First-principles data

| crystal | symmetry | case | method | remark | result | measured |
|---|---|---|---|---|---|---|
| MnSnS4 | P2/m | - | r²SCAN+rVV10 | - | magnetic moment per atom 0.00 μ_B/atom | - |
| VPd₆Au | No. 123 | - | r2SCAN meta-GGA | - | occupation n_3d per V atom 3.6; centroid of the occupied V 3d PDOS (E_F = 0) -2.16 eV; occupation n_4d per Pd atom 9.3; centroid of the occupied Pd 4d PDOS (E_F = 0) -2.74 eV; occupation n_5d per Au atom 9.7; centroid of the occupied Au 5d PDOS (E_F = 0) -4.04 eV | - |
| Ac6UO12 | R-3 | - | r2SCAN meta-GGA | - | energy separation ΔE to the next valence band 0.00 eV | - |
| KRbBr₂F₂ | No. 67 | (2+2) SL | HSE06 hybrid DFT | - | atomic volume 26.1 A^3/atom | - |
| LiCaRuF6 | P-31c | - | r2SCAN meta-GGA | - | formation energy per atom -2.94 eV/atom | - |
| KBi(NO₃)Cl₃ | No. 14 | - | r2SCAN meta-GGA | - | effective mass of electrons 7.30 m₀ | - |
| La₂Pd₆B | No. 164 | - | r2SCAN meta-GGA | - | lanthanum 5d density of states at the Fermi energy per eV per lanthanum atom 0.28; lanthanum 4f density of states at the Fermi energy per eV per lanthanum atom 0.029; palladium 4d density of states at the Fermi energy per eV per palladium atom 0.090; boron 2p density of states at the Fermi energy per eV per boron atom 0.27 | - |
| Mg₅SeS₄ | No. 139 | Li-on-Mg substitution, site at 0 0 0, multiplicity 2, Wyckoff letter a | DD-RSH-CAM | further charges may be stable | E(+/-) - E_VBM 0.51 eV; E_CBM - E(+/-) 3.60 eV | - |
| In₂B | No. 14 | - | r2SCAN meta-GGA | - | mass density 6.38 g/cm3; E_coh per atom 3.60 eV/atom; DOS at E_F 0.26 per eV per atom | - |
| Cr₂N (dichromium nitride) | No. 162 | - | r2SCAN meta-GGA | - | formation energy per atom -0.44 eV/atom | formation enthalpy = -125.5 kJ/mol, or -0.4336 eV/atom (hexagonal, 298 K) |
| AsS (arsenic monosulfide) | No. 225 | - | r²SCAN+D3(BJ) | - | mass density 4.813 g/cm3; mean nearest-neighbour distance 2.643 Å; a 5.285 Å; shortest interatomic distance involving As 2.643 Å | AsS (monoclinic): density = 3.5 g/cm³ (298 K) |
| ScCu9In2 | R-3m | - | r2SCAN meta-GGA | - | formation energy per atom -0.10 eV/atom | - |
| Cr₂AsO₆ | No. 136 | - | r²SCAN+U | - | mean Bader effective charge Q_B of Cr 2.02 e; mean Bader effective charge Q_B of As 2.91 e; mean Bader effective charge Q_B of O -1.16 e | - |
| SrNb₂O₆ (strontium metaniobate) | No. 12 | calculated at 300 K | r2SCAN meta-GGA | - | v_median of heat carriers along the axis of largest κ 2.5 km/s; median τ of heat-carrying phonons along the κ_max direction 5.6 ps | - |
| CrGa3 | P42/mnm | - | r2SCAN meta-GGA | - | mean Bader atomic volume of chromium 12.1 Å3; mean Bader atomic volume of gallium 18.2 Å3 | - |
| Ti₂VMn₂C₂(110) surface | No. 139 | - | r2SCAN meta-GGA | - | surface formation energy 1.96 J/m² | - |
| Be₂CuGaSe₄ | No. 121 | - | DFT (PBEsol) | without LO-TO splitting | top zone-centre optical mode 511 cm-1 | - |
| SrSO4 | P6422 | at 300 K | r2SCAN meta-GGA | - | a-axis lattice thermal conductivity 2.0 W m⁻¹ K⁻¹; κ_L along b 2.0 W m⁻¹ K⁻¹ | SrSO4 (celestite, Pnma): thermal conductivity = 1.88 W/(m K) (single crystal, 273 K, crystal orientation unknown) |
| SrAu6In4 | P-6 | (10-10) surface, ending in half a plane of Au over Au and In and, on the other side, ending in half a plane of Au over Au, In, In, Au, Au and Sr | r2SCAN meta-GGA | - | average surface formation energy 0.73 J/m²; directionally averaged mean tensile surface stress f 0.2 N/m | - |
| Al₀.₇Si₀.₃O₀.₆₆N₀.₆₆ glass | - | - | r²SCAN+rVV10 | a learned potential made the glass | minimum thermal conductivity κ_min at room temperature from the Cahill model 1.5 W m⁻¹ K⁻¹; Cahill-Pohl lower limit to the thermal conductivity at high T 2.1 W m⁻¹ K⁻¹; longitudinal sound velocity v_l 8.85 km/s; v_T 4.98 km/s | - |
| LaLuCu₂O₂Se₂ | No. 99 | +1% isotropic strain within the (100) plane | DFT (PBEsol) | - | wavenumber of the lowest-lying optical phonon at the Brillouin zone centre (negative if imaginary) 49.26 cm-1 | - |
| SiB2C4SOClF27 | P1 | - | HSE06 hybrid DFT | - | theoretical direct band gap 6.19 eV | - |
| amorphous ZrSiO4 | - | Sb on Si's site | HSE06 hybrid DFT | this method missed its lab check; a learned potential made the glass | trap level σ over sites (vertical transition +1 → 0, energies from E_v) 0.21 eV; trap level σ over sites (vertical transition 0 → +1, energies from E_v) 0.47 eV; trap level σ over sites (vertical transition 0 → -1, energies from E_v) 0.46 eV; trap level σ over sites (vertical transition -1 → 0, energies from E_v) 0.23 eV | - |
| Sr₂ScAlTe₅ | No. 36 | - | r²SCAN+rVV10 | - | energy above the convex hull 16 meV per atom; E_coh per atom 4.16 eV/atom; mass density 5.12 g/cm3; ΔE_f with SOC -1.446 eV/atom | - |
| Fm3̄m YSe(100)/I4̄3m Li₃NbO₄(100) interface | - | - | r²SCAN+rVV10 | - | smallest cross-interface atomic separation 2.36 Å; interface dipole 0.41 eV | - |
| Sr₃Rh₇B₂ | No. 166 | - | r2SCAN meta-GGA | metallic, and in good metals electrons carry most of the heat | B/G 2.53; longitudinal speed of sound 4.80 km/s; shear-wave speed c_s 2.44 km/s; average acoustic velocity 2.74 km/s; θ_D 320 K; κ_ph,min 0.83 W m⁻¹ K⁻¹ | - |
| Hf₂MnZn(102) surface | No. 123 | top layer Hf, then MnZn | r2SCAN meta-GGA | - | E_vac − E_F 4.15 eV | - |
| Co₆GaB₂ | No. 71 | - | r2SCAN meta-GGA | - | occupation n_3d per Co atom 7.8; centroid of the occupied Co 3d PDOS (E_F = 0) -2.50 eV; occupation n_4s per Ga atom 1.2; centroid of the occupied Ga 4s PDOS (E_F = 0) -8.13 eV; occupation n_4p per Ga atom 2.6; centroid of the occupied Ga 4p PDOS (E_F = 0) -4.50 eV | - |
| NaB3O5 | P21/c | - | PBE+D3 | - | theoretical direct band gap 5.39 eV | - |
| CaAl₂Te₄ | No. 97 | - | r²SCAN+rVV10 | - | theoretical direct band gap 1.82 eV; theoretical band gap in the presence of spin-orbit coupling 1.58 eV | - |
| Ge₃₇Te₆₃ glass | - | - | r²SCAN+rVV10 | a learned potential made the glass | isochoric specific heat capacity from harmonic phonons at 100 K 0.184 kJ/(kg K); isochoric specific heat capacity from harmonic phonons at 150 K 0.208 kJ/(kg K); isochoric specific heat capacity from harmonic phonons at 200 K 0.218 kJ/(kg K); isochoric specific heat capacity from harmonic phonons at 250 K 0.223 kJ/(kg K); isochoric specific heat capacity from harmonic phonons at room temperature 0.226 kJ/(kg K); isochoric specific heat capacity from harmonic phonons at 400 K 0.229 kJ/(kg K) | - |
| Sb₂S₂Se | No. 166 | - | DFT-LDA | doubtful: it relaxed to a cell whose proportions differ from the given one's by over 8% | c44 45.44 GPa; isotropic Poisson ratio (VRH) 0.240 | - |